Calculated properties

When BaLa2ZnSe5 [I4/mcm] is calculated with r2SCAN meta-GGA, the volume is 27 Å³/atom.
When GaAl2BSb4 [R3m] is calculated with DFT (PBEsol), the density of states within about 0.2 eV of the Fermi level is 0.036 states/eV per atom, the shear modulus (Hill average) is 33.00 GPa, the Young's modulus (Hill average) is 83.47 GPa, the elastic constant C11 is 102.2 GPa, the elastic constant C12 is 34.98 GPa and the elastic constant C13 is 32.55 GPa.
When V_Te^0 in ordered Sn0.5Ge0.5Te [R3m] (Wyckoff position 3a at (0, 0, 0.6), Te-rich limit) is calculated with r2SCAN+rVV10, the unrelaxed formation energy is 2.62 eV.
When In0.1875Ga0.8125As0.5625P0.4375/In0.4375Al0.5625As0.375P0.625 on GaAs(001) is calculated with HSE06 with spin–orbit coupling, the electron barrier from the first layer into the second is 0.140 eV, the hole barrier from the first layer into the second is 0.356 eV, the calculated first layer's gap is 1.522 eV and the calculated second layer's gap is 2.019 eV.
We ran r2SCAN+U shifted to the HSE06 gap on SrFeSn(PO4)3 [R-3] and found that its refractive index at long wavelengths is 1.68, its electronic permittivity is 2.82, its refractive index at 589 nm is 1.71, its birefringence at long wavelengths is 0.023, its birefringence at 589 nm is 0.023 and its Abbe number is 38.
We ran r2SCAN meta-GGA on TaSiAs [P4/nmm] and found that its electron phonon coupling lambda is 0.28, its three lowest branches share of lambda is 27 %, its superconducting temperature is 0.00 K, its superconducting temperature anisotropic is 0.00 K, its Sommerfeld coefficient with phonon enhancement is 2.1 mJ/(K² mol of formula units) and its states of both spins at Fermi level is 0.23 per eV per atom.
When CrPO4 [P-1] is calculated with r2SCAN+U, the electron mass (along b) is 3.2 m_e and the electron mass (at 6° from the normal to the bc plane) is 15 m_e.
When Ba6Mn5O16 [Cmce] is calculated with r2SCAN+U and HSE06, the highest polar longitudinal frequency is 752 cm-1.
We ran r2SCAN meta-GGA on a (001) slab of CuNbS3 [Pnma] and found that its surface ionization energy is 5.8 eV.
When TiF4 (titanium(IV) fluoride) [P2_1/c] is calculated with r2SCAN+rVV10, the electron mass within layers is 3.3 m_e, the electron density of states mass is 8.6 m_e, the effective density of conduction states at 300 K is 6.3e+20 per cm³, the distance to the next conduction band is 0.01 eV, the hole mass is 12 m_e and the hole mass within layers is 11 m_e.
We ran r2SCAN meta-GGA on Sc6ZnSb2 [P-62m] and found that its field gradient Vzz (Zn) is -2.52 ×10²¹ V/m², its field gradient's asymmetry (Zn) is 0.00, its quadrupole coupling size (Zn) is 7.45 MHz, its highest NQR line (Zn) is 2.23 MHz, its field gradient Vzz (Sb) is 1.22 ×10²¹ V/m² and its field gradient's asymmetry (Sb) is 0.00.
We ran r2SCAN meta-GGA on CrNi6Au [P4/mmm] and found that its plasma frequency is 3.62 eV, its rms Fermi velocity is 2.59 ×10⁵ m/s, its resistivity times mean free path is 11.0 ×10⁻¹⁶ Ω m², its lowest plasma frequency is 2.92 eV, its highest plasma frequency is 3.93 eV and its resistivity times mean free path along best axis is 9.53 ×10⁻¹⁶ Ω m².
We ran r2SCAN+rVV10 on NaPu2Cl6 [P4_2/mnm] and found that its nearest neighbours (Na–Cl) is 2.76 Å and its nearest neighbours (Pu–Cl) is 2.77 Å.
We ran HSE06 hybrid DFT on Ba3CoV2O9 [P-3m1] (keeping the Ba3CoNb2O9 lattice) and found that its net moment is 0.2 μB/atom.
We ran r2SCAN+rVV10 on rocksalt lutetium monotelluride [Fm-3m] and found that its mean Bader charge (Lu) is 1.58 e and its mean Bader charge (Te) is -1.58 e.
We ran HSE06 hybrid DFT on Ag2NiTi2Se6 [P-31m] and found that its calculated band gap is 0.7 eV.